1. Ni2Pd7 [Fmmm]: r²SCAN (remark: doubtful: two programs disagree under PBEsol; another spin order may be lower) magnetic moment 4.36 μB/formula unit
2. Y3CoO6 [Cmc2_1, orthorhombic]: r²SCAN+U net magnetisation 4.0 μB per formula unit
3. Fe2Pd3CuC [Fd-3m, cubic]: GGA-PBE total spin moment 0.00 μB per formula unit
4. EuAl4 [I4/mmm, tetragonal]: GGA-PBEsol total magnetic moment 6.94 μB/formula unit
5. Tl3ReO5 [I4mm, tetragonal]: r²SCAN net moment per formula unit 0.00 μB
6. HfZrPtCo [F-43m]: r²SCAN+rVV10 (remark: another spin order may be lower) magnetic moment per formula unit 1.21 μB
7. Ni3CuGe6 [I4/mmm, tetragonal]: r²SCAN net magnetic moment 0.00 μB per formula unit
8. BaTaNS2 [P4mm, tetragonal]: r²SCAN+rVV10 total magnetic moment per formula unit 0.00 μB
9. Ba2CoGaF9 [P21]: PBE+U (remark: another spin order may be lower) total spin moment 3.00 μB per formula unit
10. VNi2Be3 [P6/mmm, hexagonal]: r²SCAN total spin moment 0.00 μB/formula unit
11. Li5PO [Cmc21]: r²SCAN+rVV10 net magnetic moment 0.00 μB/formula unit
12. trirutile-type Li2TiF6: r²SCAN+rVV10 total spin moment 0.00 μB per formula unit
13. La3GaCrS7 [P63]: r²SCAN net magnetic moment 0.00 μB per formula unit
14. IrPd7Sb8 [P-3m1, trigonal]: r²SCAN magnetic moment 0.00 μB per formula unit
15. GdNi4As2 [P42/mnm]: HSE06 (remark: other calculations of this phase find no net moment) magnetic moment 8.78 μB per formula unit
16. Rb2Cu2MnS4 [P4_2/mcm, tetragonal]: r²SCAN total magnetic moment 3.00 μB per formula unit